First-principles data

r²SCAN run on Pd₂MnIn in No. 225 finished: largest site-resolved magnetic moment = 4.22 μB, saturation magnetic polarisation J_s = 0.80 T, absolute value of the spin polarization at E_F = 18 % [experimental value: ordered moment = 4.3 μB (cubic, for Mn, 4.2 K)]
r²SCAN+rVV10 run on Ca3MgSi2 in Pmc21 finished: D_calc = 2.23 g/cm³, decomposition energy ΔE_d (compound minus competing phases) = 10 meV/atom, cohesive energy (E_coh) = 3.54 eV atom⁻¹